{"compound": "BiSrO₂I", "space_group": "Cmcm", "system": "600 K", "method": "r²SCAN", "cubic forces at classical thermal displacements percent of harmonic": 23, "four phonon percent of heat carrying phonons scattering": 19, "tunnelling percent of conductivity": 11}
{"compound": "Pt₂ThB₂C", "space_group": "I4/mmm", "method": "r²SCAN", "colour CIELAB (L*)": 69, "colour CIELAB (a*)": 4, "colour CIELAB (b*)": 3, "colour CIELAB (C*)": 5}
{"compound": "VGaO₃", "space_group": "P6₃/mmc", "method": "r²SCAN+U", "formation energy [eV per atom]": -2.29}
{"compound": "Mn₂La₂O₇", "space_group": "Fd3̄m", "method": "r²SCAN+U", "site moments (Mn) [μB]": 2.80}
{"compound": "α-oxygen (O)", "system": "pressure: 4.5 GPa", "method": "r²SCAN+D3(BJ)", "remark": "without LO-TO splitting", "highest zone-center phonon [cm⁻¹]": 1650}
{"compound": "Ta₄Bi₅NaO₁₈", "space_group": "Cm", "system": "(111̄) surface plane", "method": "r²SCAN", "surface energy [J/m²]": 0.90}
{"compound": "Mn4(C2O4)(PO4)2·2H2O", "space_group": "P21/c", "method": "r²SCAN+U+rVV10", "bulk over shear modulus": 2.93, "longitudinal sound speed [km/s]": 5.75, "transverse sound speed [km/s]": 2.79, "mean sound speed [km/s]": 3.13, "Debye temperature [K]": 414, "minimum lattice thermal conductivity [W/(m K)]": 1.2}
{"compound": "AlGa₇As₈", "space_group": "F4̄3m", "system": "native gallium interstitial (Gaᵢ), under the most favorable growth conditions for the defect", "method": "r²SCAN with HSE06 band edges", "formation energy with Fermi level in mid gap [eV]": 2.60}
{"compound": "Ba2CdTe3", "space_group": "Pnma", "system": "(100) surface", "method": "r²SCAN+rVV10", "surface energy [J/m²]": 0.56}
{"compound": "Rh₂WMg", "space_group": "P4/mmm", "method": "GGA-PBEsol", "elastic Debye temperature [K]": 397.4}
{"compound": "Sn₂Sc₅Ge₂", "space_group": "Cmce", "method": "r²SCAN", "resistivity times mean free path along worst axis [×10⁻¹⁶ Ω m²]": 57.8}
{"compound": "amorphous Si11As8Te81", "method": "r²SCAN with HSE06's shift", "remark": "a learned potential made the glass", "refractive index at 1550 nm": 4.338}
{"compound": "InF₃ (indium fluoride)", "space_group": "R3̄c", "system": "magnesium substitutional on indium (Mg_In)", "method": "r²SCAN with HSE06 band edges", "remark": "further charges may be stable", "unpaired electrons (charge 0)": 1, "unpaired electrons (charge -1)": 0.00}
{"compound": "YRuGe", "space_group": "Pnma", "method": "r²SCAN", "unscreened plasma energy of free electrons [eV]": 2.93, "least unscreened plasma energy over polarisations [eV]": 2.05, "lowest plasmon [eV]": 16.80, "sunlight absorbed by an opaque piece [%]": 49, "daylight through a 10 nm film [%]": 28, "width of hyperbolic range [eV]": 0.00}
{"compound": "ZrCuTi metallic glass (atomic ratio Zr:Cu:Ti = 39:33:28)", "method": "r²SCAN", "remark": "a learned potential made the glass; some cells are partly ordered; this method failed its lab check", "total thermal conductivity (600 K) [W/(m K)]": 9.57}
{"compound": "B2 YIn", "space_group": "Pm-3m", "system": "neutral In vacancy, 32-atom cell, Y-rich", "method": "r²SCAN", "formation energy [eV]": 0.10}
{"compound": "Cr₂MnCoO₆", "space_group": "R3", "method": "r²SCAN+U", "hole mass (in the ab plane) [m_e]": 4.4, "hole mass (along c) [m_e]": 11}
{"compound": "V₂Sc₂O₇", "space_group": "C2/m", "method": "PBEsol+DMFT", "largest lasting moment of a d shell in the paramagnet [μB]": 0.814, "largest instantaneous moment of a d shell [μB]": 1.607}
{"compound": "RbSb", "space_group": "P2₁/c", "method": "r²SCAN+rVV10", "bulk modulus [GPa]": 16}
{"compound": "HfRhSn", "space_group": "P-62m", "method": "r²SCAN", "mean Bader basin volume (Hf) [Å³]": 14.4, "mean Bader basin volume (Rh) [Å³]": 21.5, "mean Bader basin volume (Sn) [Å³]": 20.2}
{"compound": "Sc₄As₂Se₃", "space_group": "C2/m", "method": "BEEF-vdW", "computed smallest direct gap [eV]": 0.490}
{"compound": "Al₄PtCoY₂", "space_group": "Amm2", "method": "r²SCAN", "states at the Fermi level per eV per atom of its element (Y 4d)": 0.79, "states at the Fermi level per eV per atom of its element (Co 3d)": 0.98, "states at the Fermi level per eV per atom of its element (Pt 5d)": 0.17, "states at the Fermi level per eV per atom of its element (Al 3p)": 0.38}
{"compound": "Ca₀.₇₅Ba₀.₂₅WO₄", "space_group": "I4₁/a", "system": "substitutionally disordered alloy", "method": "HSE", "computed band gap with spin-orbit coupling [eV]": 5.80, "computed gap bowing [eV]": 0.17}
{"compound": "RhSi₃P₃", "space_group": "P2₁", "system": "holes in the valence band", "method": "r²SCAN + SOC", "Seebeck coefficient at 900 K (doping 1e+18 per cm³) [μV/K]": 704, "Seebeck coefficient at 900 K (doping 1e+19 per cm³) [μV/K]": 512, "Seebeck coefficient at 900 K (doping 1e+20 per cm³) [μV/K]": 315, "Seebeck coefficient at 900 K (doping 1e+21 per cm³) [μV/K]": 128}